Calculated properties

We ran HSE06 hybrid DFT on Li3Sr2CuSi2O8 (space group P2) and found that its calculated band gap with spin-orbit coupling is 3.95 eV.
When orthorhombic Nb₃IrN (space group Cmcm) is calculated with r2SCAN meta-GGA, the calculated band gap with spin-orbit coupling is 0.00 eV.
We ran r2SCAN meta-GGA on monoclinic LaY₂PuS₄ (space group P2/m) and found that its calculated band gap with spin-orbit coupling is 0.00 eV.
We ran r2SCAN meta-GGA on Sr3BiO6 (space group R-3) and found that its calculated band gap with spin-orbit coupling is 0.00 eV.
We ran r2SCAN meta-GGA on rhombohedral LaPdPtAl (space group R3m) and found that its calculated band gap with spin-orbit coupling is 0.00 eV.
When tetragonal Co₃RuIr₄ (space group P4/mmm) is calculated with r2SCAN meta-GGA, the calculated band gap with spin-orbit coupling is 0.00 eV.
We ran r2SCAN+rVV10 on cubic CsNpS₃ (space group Pm3̄m) and found that its calculated band gap with spin-orbit coupling is 0.00 eV.
When cubic ordered ZnTe₀.₁₂₅Se₀.₈₇₅ (space group F4̄3m) is calculated with HSE06 hybrid DFT, the calculated band gap with spin-orbit coupling is 1.94 eV.
We ran r2SCAN meta-GGA on tetragonal Ta₈Rh (space group I4/mmm) and found that its calculated band gap with spin-orbit coupling is 0.00 eV.
We ran r2SCAN meta-GGA on hexagonal TbOs₂ (space group P6₃/mmc) (remark: 4f levels left out) and found that its calculated band gap with spin-orbit coupling is 0.00 eV.
We ran r2SCAN+rVV10 on Sc5Sb4Te (space group I4/m) and found that its calculated band gap with spin-orbit coupling is 0.00 eV.
We ran HSE06 hybrid DFT on monoclinic Ba₃Pd₄Sb₄ (space group C2/m) and found that its calculated band gap with spin-orbit coupling is 0.00 eV.
When rhombohedral ZrSnSe₂ (space group R3̄m) is calculated with r2SCAN+rVV10, the calculated band gap with spin-orbit coupling is 0.00 eV.
When orthorhombic NH₄InI₃ (space group Pmm2) is calculated with r2SCAN+rVV10, the calculated band gap with spin-orbit coupling is 0.00 eV.
When monoclinic EuOsGeSi (space group P2₁/m) is calculated with r2SCAN meta-GGA, the calculated band gap with spin-orbit coupling is 0.00 eV.
When orthorhombic FrInSe (space group Cmcm) is calculated with HSE06 hybrid DFT, the calculated band gap with spin-orbit coupling is 0.00 eV.